Computed values

Hf₂TiRu (P4/mmm)
functional: r2SCAN
unit cell volume (4 atoms): 73.76 Å³
volume per atom: 18.44 Å³